Simulation summary

At the DFT (r2SCAN) level, Bi₃AlSb₂O₁₁ (Pc) shows an energy above hull (E_hull) of 5 meV per atom, a cohesive energy E_c of 4.50 eV per atom, a crystallographic density D_x of 8.41 g/cm^3 and a formation energy E_f calculated with spin–orbit coupling (SOC) of -1.658 eV per atom.
At the r²SCAN+rVV10 level, Rb4Y3ScS8 (R-3m) shows an energy above hull (E_hull) of 9 meV per atom, a cohesive energy E_c of 4.96 eV per atom and a crystallographic density D_x of 3.60 g/cm^3.
According to DFT (r2SCAN), U₂PH₂Se (P3̄m1) has an energy above hull (E_hull) of 0.0 meV per atom, a cohesive energy E_c of 4.73 eV per atom, a crystallographic density D_x of 9.71 g/cm^3 and a formation energy E_f calculated with spin–orbit coupling (SOC) of -1.138 eV per atom.
According to DFT (r2SCAN), Na2NiH6 (Fm-3m) has an energy above hull (E_hull) of 0.0 meV per atom, a cohesive energy E_c of 2.56 eV per atom and a crystallographic density D_x of 2.11 g/cm^3.
According to r²SCAN+U, Rb₂LiUCl₆ (Fm3̄m) has an energy above hull (E_hull) of 42 meV per atom and a crystallographic density D_x of 3.53 g/cm^3.
According to DFT (r2SCAN), TlInSiF₆ (P3m1) has an energy above hull (E_hull) of 10 meV per atom, a cohesive energy E_c of 4.41 eV per atom, a crystallographic density D_x of 5.47 g/cm^3 and a formation energy E_f calculated with spin–orbit coupling (SOC) of -2.780 eV per atom.
According to r²SCAN+rVV10, CoTh₆Cl₁₅ (Im3̄m) has an energy above hull (E_hull) of 0.0 meV per atom, a cohesive energy E_c of 5.08 eV per atom, a crystallographic density D_x of 4.81 g/cm^3 and a formation energy E_f calculated with spin–orbit coupling (SOC) of -2.228 eV per atom.
At the DFT (r2SCAN) level, SrB₂S₃O₁₃ (Pnma) shows an energy above hull (E_hull) of 0.0 meV per atom, a cohesive energy E_c of 5.14 eV per atom and a crystallographic density D_x of 3.08 g/cm^3.
At the r²SCAN+U+rVV10 level, CuMn₅O₁₂ (C2/m) shows an energy above hull (E_hull) of 150 meV per atom and a crystallographic density D_x of 4.71 g/cm^3.
At the DFT (r2SCAN) level, K₂PbBi₂O₆ (C2/m) shows an energy above hull (E_hull) of 84 meV per atom, a cohesive energy E_c of 3.67 eV per atom, a crystallographic density D_x of 6.41 g/cm^3 and a formation energy E_f calculated with spin–orbit coupling (SOC) of -1.188 eV per atom.
At the r²SCAN+rVV10 level, C₈H₅Cl₂NO₂S₄ (P1̄) shows an energy above hull (E_hull) of 315 meV per atom, a cohesive energy E_c of 4.61 eV per atom and a crystallographic density D_x of 1.88 g/cm^3.
According to r²SCAN+rVV10, Rb₂LaPuTe₄ (P2/m) has an energy above hull (E_hull) of 1 meV per atom, a cohesive energy E_c of 4.05 eV per atom, a crystallographic density D_x of 5.59 g/cm^3 and a formation energy E_f calculated with spin–orbit coupling (SOC) of -1.582 eV per atom.
According to r²SCAN+rVV10, RbAc₂PaS₆ (R3) has an energy above hull (E_hull) of 84 meV per atom, a cohesive energy E_c of 5.48 eV per atom, a crystallographic density D_x of 5.07 g/cm^3 and a formation energy E_f calculated with spin–orbit coupling (SOC) of -2.101 eV per atom.
According to DFT (r2SCAN), Cs2PtNpO6 (I4/mmm) has an energy above hull (E_hull) of 79 meV per atom, a cohesive energy E_c of 4.84 eV per atom, a crystallographic density D_x of 7.02 g/cm^3 and a formation energy E_f calculated with spin–orbit coupling (SOC) of -2.029 eV per atom.
According to DFT (r2SCAN), calcium metavanadate (P3̄1m) has an energy above hull (E_hull) of 88 meV per atom, a cohesive energy E_c of 5.89 eV per atom and a crystallographic density D_x of 3.75 g/cm^3.
According to r²SCAN+rVV10, BaMgSbF (P4/nmm) has an energy above hull (E_hull) of 0.0 meV per atom, a cohesive energy E_c of 4.15 eV per atom, a crystallographic density D_x of 4.90 g/cm^3 and a formation energy E_f calculated with spin–orbit coupling (SOC) of -2.223 eV per atom.
At the r²SCAN+U level, PbCo₂(HPO₄)(PO₄)(OH)·H₂O (P2₁/m) shows an energy above hull (E_hull) of 0.0 meV per atom, a crystallographic density D_x of 4.78 g/cm^3 and a formation energy E_f calculated with spin–orbit coupling (SOC) of -1.761 eV per atom.
According to DFT (r2SCAN), CoSbTe (P213) has an energy above hull (E_hull) of 43 meV per atom, a cohesive energy E_c of 3.32 eV per atom, a crystallographic density D_x of 8.39 g/cm^3 and a formation energy E_f calculated with spin–orbit coupling (SOC) of -0.130 eV per atom. Experimentally, CoSbTe (marcasite type, Pnnm) has a density of 8.11 g/cm³ (298 K, X-ray density).
According to DFT (r2SCAN), cubic double perovskite Sr₂MgTeO₆ has an energy above hull (E_hull) of 0.0 meV per atom, a cohesive energy E_c of 5.01 eV per atom, a crystallographic density D_x of 5.65 g/cm^3 and a formation energy E_f calculated with spin–orbit coupling (SOC) of -2.537 eV per atom.
At the r²SCAN+U level, Ag₂NiF₄ (Pbam) shows an energy above hull (E_hull) of 0.0 meV per atom and a crystallographic density D_x of 6.45 g/cm^3.
According to DFT (r2SCAN), calcium orthostannate (Imma) has an energy above hull (E_hull) of 77 meV per atom, a cohesive energy E_c of 5.34 eV per atom, a crystallographic density D_x of 4.26 g/cm^3 and a formation energy E_f calculated with spin–orbit coupling (SOC) of -2.651 eV per atom.
According to r²SCAN+U, Ba₅Fe₃F₁₉ (I4/m) has an energy above hull (E_hull) of 0.0 meV per atom and a crystallographic density D_x of 4.76 g/cm^3.
At the DFT (r2SCAN) level, MoFe₂P₁₂ (Pbcn) shows an energy above hull (E_hull) of 3 meV per atom, a cohesive energy E_c of 4.07 eV per atom and a crystallographic density D_x of 4.45 g/cm^3.
According to r²SCAN+rVV10, BaLa₂S₄ (Cmcm) has an energy above hull (E_hull) of 38 meV per atom, a cohesive energy E_c of 5.77 eV per atom and a crystallographic density D_x of 4.43 g/cm^3. As measured, BaLa2S4 (Th3P4 type, I-43d) has a density of 5.09 g/cm³ (X-ray density).